Simulation summary

HISS predicts that intermetallic TiRuNiAl (space group F-43m) has a unit-cell volume (Z = 4) of 207.5 Å³.